{"compound": "Cm2GeBr2", "space_group": "P-3m1", "method": "r2SCAN+rVV10", "in-plane (ab) electron effective mass [m₀]": 0.28, "electron mass parallel to the c-axis [m₀]": 1.2}
{"compound": "KPb2MoF8", "space_group": "#10", "method": "r2SCAN+U", "effective mass of electrons at an angle of 16° to the crystallographic a axis [m₀]": 0.65, "electron m* at 16° relative to the a–b plane normal [m₀]": 0.95, "conduction-band effective mass along b [m₀]": 1.8}
{"compound": "KGaI4", "space_group": "#14", "method": "r2SCAN+rVV10", "conduction-band effective mass at 7° from the c axis [m₀]": 0.66, "conduction-band effective mass along b [m₀]": 4.2, "electron effective mass m* along a direction tilted 7° from the reciprocal axis a* [m₀]": 6.3}
{"compound": "BiAlV2O8", "space_group": "P-3m1", "method": "r2SCAN", "in-plane (ab) electron effective mass [m₀]": 1.3}
{"compound": "C7H14BiNO2S2", "space_group": "P21", "method": "r2SCAN+rVV10", "effective mass of electrons in the [101] direction [m₀]": 3.2, "conduction-band effective mass along b [m₀]": 4.0, "electron effective mass m_e* at 2° to [10−1] [m₀]": 11}
{"compound": "KRuTeO6", "space_group": "#149", "method": "r2SCAN", "in-plane (ab) electron effective mass [m₀]": 1.8}
{"compound": "Pr2(C2O4)3·6H2O", "space_group": "#2", "method": "r2SCAN+rVV10", "electron mass parallel to the a-axis [m₀]": 6.3}
{"compound": "Mg2Cr2O7", "space_group": "#12", "method": "r2SCAN+U", "electron effective mass m_e* at 20° to [10−1] [m₀]": 1.3, "conduction-band effective mass along b [m₀]": 2.8, "electron effective mass m_e* at 8° to [101] [m₀]": 11}
{"compound": "Sr2VN3", "space_group": "#15", "method": "r2SCAN", "electron mass parallel to the a-axis [m₀]": 0.40, "electron mass parallel to the c-axis [m₀]": 1.7, "conduction-band effective mass along b [m₀]": 3.8}
{"compound": "CsB7O10(OH)2", "space_group": "C2/c", "method": "r2SCAN", "effective mass of electrons at an angle of 3° to the crystallographic a axis [m₀]": 0.51, "conduction-band effective mass along b [m₀]": 0.52, "electron m* at 3° relative to the a–b plane normal [m₀]": 0.69}
{"compound": "Ba3TeO4Br2", "space_group": "#38", "method": "r2SCAN+rVV10", "electron mass parallel to the a-axis [m₀]": 0.82, "electron mass parallel to the c-axis [m₀]": 1.9, "conduction-band effective mass along b [m₀]": 2.8}
{"compound": "Dy4Si3S12", "space_group": "#14", "method": "r2SCAN", "conduction-band effective mass along b [m₀]": 1.8, "electron effective mass m* along a direction tilted 7° from the reciprocal axis a* [m₀]": 3.0, "conduction-band effective mass at 7° from the c axis [m₀]": 3.8}
{"compound": "C6H4Au2Cl6N2S2", "space_group": "#15", "method": "r2SCAN+rVV10", "electron effective mass m* along a direction tilted 19° from the reciprocal axis a* [m₀]": 1.4, "conduction-band effective mass along b [m₀]": 8.0, "conduction-band effective mass at 19° from the c axis [m₀]": 24}
{"compound": "CdGaAlSe4", "space_group": "I-4", "method": "r2SCAN+rVV10", "in-plane (ab) electron effective mass [m₀]": 0.17, "electron mass parallel to the c-axis [m₀]": 0.29}
{"compound": "Ba4CaMo3O12", "space_group": "#71", "method": "r2SCAN+U", "conduction-band effective mass along b [m₀]": 0.76, "electron mass parallel to the a-axis [m₀]": 0.79, "electron mass parallel to the c-axis [m₀]": 7.2}
{"compound": "C15H11ClO", "space_group": "P-1", "method": "r2SCAN+rVV10", "electron effective mass at 12° from the b axis [m₀]": 2.2, "effective mass of electrons at an angle of 26° to the crystallographic a axis [m₀]": 12, "electron effective mass m_e* at 12° to [10−1] [m₀]": 24}